Simulation summary

1. Mn4Ni2As (space group P4/mmm): r²SCAN G 51 GPa, tensile modulus 128 GPa